Within DFT (r2SCAN), the 57Fe Mössbauer spectrum of La6FeIn2 [I4/mmm] is found to have a chemical isomer shift of Fe relative to metallic α-iron of -0.65 mm/s, a quadrupolar splitting for Fe of -1.88 mm/s, a Vzz at the Fe nucleus of -11.3 ×10²¹ V/m² and an asymmetry parameter of the electric field gradient at Fe of 0.00.

Within r²SCAN+rVV10, the 57Fe Mössbauer spectrum of C17H12Cl2FeO [P-1] is found to have a chemical isomer shift of Fe relative to metallic α-iron of 0.40 mm/s, a quadrupolar splitting for Fe of 1.85 mm/s, a Vzz at the Fe nucleus of 11.0 ×10²¹ V/m² and an asymmetry parameter of the electric field gradient at Fe of 0.25.

The 57Fe Mössbauer spectrum of Fe1 P1 S1 [No. 14] was studied in DFT (r2SCAN), where its chemical isomer shift of Fe relative to metallic α-iron equals 0.09 mm/s, its quadrupolar splitting for Fe equals -1.09 mm/s, its Vzz at the Fe nucleus equals -6.47 ×10²¹ V/m² and its asymmetry parameter of the electric field gradient at Fe equals 0.24.

Within DFT (r2SCAN), the 57Fe Mössbauer spectrum of As1 Fe1 Nb1 [No. 216] is found to have a chemical isomer shift of Fe relative to metallic α-iron of 0.02 mm/s and a quadrupolar splitting for Fe of 0.00 mm/s.